Calculated properties

Compound, Symmetry, Method, Remark, ΔH_mix relative to SnSiO4 (P2) and SnGeO4 (P2) [meV/atom]
Sn3SiGe2O12, P2, PBEsol+D3(BJ), doubtful: it includes the strain energy of another functional's geometry, 6.337